Calculations on CuNi3Zr4 (Pmm2) with r²SCAN yield a minimum nickel–copper bond distance d_min of 2.58 Å, a NN Ni–Ni separation of 2.62 Å, a minimum zirconium–nickel bond distance d_min of 2.67 Å and a minimum zirconium–copper bond distance d_min of 2.70 Å.